First-principles data

At the r2SCAN level, Zr2S [P-3m1] shows a volume of the unit cell of 60.98 Å³ and a number of atoms in the cell of 3.
According to PBE, Cu1 K1 Mo1 N2 [P-4m2] has a unit cell volume (Z = 1) of 83.47 Å³.
At the N12-SX level, Al4 Ni3 Ru1 [P4/mmm] shows a unit cell volume of 97.13 Å³, a number of atoms in the cell of 8 and a volume per atom of 12.14 Å³.
At the rSCAN level, B2 NiGa [Pm-3m] shows a unit cell volume (Z = 1) of 23.80 Å³.
At the PBEsol level, Ge4 Mo1 V1 [Cmmm] shows a conventional cell volume (Z = 2) of 175.3 Å³.
At the HSE06 level, Li3N [Pm-3m] shows a cell volume (4 atoms) of 57.02 Å³ and a volume per atom of 14.26 Å³.
According to r2SCAN, Sr2Tl3GaP4 [Cm] has a unit-cell volume of 528.5 Å³, a number of formula units Z of 2 and a volume per atom of 26.42 Å³.
At the r2SCAN+rVV10 level, RbAgHfSe3 [P21/m] shows a volume of the unit cell of 318.0 Å³ and a number of formula units Z of 2.
According to r2SCAN+rVV10, Na3TbEr2Te6 [C2/m] has a unit cell volume of 737.3 Å³ and a number of formula units Z of 2.
At the r2SCAN+rVV10 level, Ca1 H2 O4 Ti1 [Fdd2] shows a unit cell volume of 602.2 Å³ and a number of formula units Z of 8.
At the r2SCAN level, Al1 Nb1 [P4/mmm] shows a unit cell volume of 33.36 Å³ and a number of atoms in the cell of 2.
At the PET-MAD-S 1.6 (machine-learned potential) level, Al1 Se3 Y1 [R-3c] shows a unit cell volume (hexagonal axes) of 686.5 Å³ and a number of formula units Z of 6.
At the HSE06 level, Li1 Rb2 Sb1 [F-43m] shows a volume of the conventional unit cell of 549.4 Å³ and a number of formula units Z of 4.
According to r2SCAN, wurtzite MgTe [P63mc] has a volume of the conventional unit cell (4 atoms) of 135.1 Å³.
According to PET-MAD-S 1.6 (machine-learned potential), K2CdSnS3Se [Cm] has a unit-cell volume of 463.4 Å³ and a number of atoms in the cell of 16.
According to r2SCAN, Nb1 Si1 Zr1 [Pnma] has a conventional cell volume (12 atoms) of 216.7 Å³ and a volume per atom of 18.06 Å³.
According to r2SCAN, Pb3 Se1 Te2 [Pmmn] has a cell volume V of 397.0 Å³, a number of formula units Z of 2 and a volume per atom of 33.08 Å³.
At the r2SCAN level, Be4 C4 Ca1 La1 [P4/mmm] shows a unit cell volume (10 atoms) of 102.6 Å³ and a volume per atom of 10.26 Å³.
At the PBE0 level, L12 Fe₃Pt shows a conventional cell volume (4 atoms) of 53.88 Å³.
At the r2SCAN level, Y2Co3P4 [P-4m2] shows a unit-cell volume of 133.7 Å³, a number of formula units Z of 1 and a volume per atom of 14.86 Å³.
At the PBEsol level, K2 O5 P2 S1 [Imm2] (remark: doubtful) shows a conventional cell volume of 457.2 Å³ and a number of atoms in the cell of 20.
According to HSE06, Ag1 N1 O3 [R-3c] has a unit-cell volume (hexagonal axes, 30 atoms) of 418.5 Å³ and a volume per atom of 13.95 Å³.
According to SCAN+rVV10, F6 Li1 Rb1 Zr1 [P312] has a conventional cell volume of 149.1 Å³, a number of formula units Z of 1 and a volume per atom of 16.57 Å³.
According to PBE, C1 O2 [P6₂22] has a unit cell volume (Z = 3) of 75.12 Å³.
At the r2SCAN level, Ba1 Pd5 Si2 [Immm] shows a conventional cell volume (16 atoms) of 288.8 Å³.
According to PET-OMat-S (machine-learned potential), ordered W₀.₅Mo₀.₅GeSi [P4mm] has a volume of the conventional unit cell of 86.94 Å³, a number of atoms in the cell of 6 and a volume per atom of 14.49 Å³.
At the r2SCAN+rVV10 level, marcasite-type OsAs₂ shows a cell volume V of 101.6 Å³, a number of formula units Z of 2 and a volume per atom of 16.93 Å³.
According to MACE-MPA-0+D3(BJ) (machine-learned potential), As1 I3 [R-3] has a cell volume V (hexagonal axes) of 854.4 Å³ and a number of formula units Z of 6.
According to HSE06+D3, Cl6 W1 [R-3] has a unit cell volume (hexagonal axes) of 595.2 Å³ and a number of formula units Z of 3.
At the r2SCAN+rVV10 level, Cl2 Hg1 O4 Si2 [R-3m] shows a unit cell volume (hexagonal axes, Z = 6) of 1167 Å³ and a volume per atom of 21.62 Å³.
According to r2SCAN, AgAuIn2 [Amm2] has a volume of the conventional unit cell of 168.8 Å³ and a number of formula units Z of 2.
According to r2SCAN, Np1 O8 S2 Tl1 [C2/m] has a cell volume V (24 atoms) of 385.2 Å³.